Within vdW-DF-C09, Bh CoPt (P-6m2) is found to have a net moment of 2.20 μB/formula unit.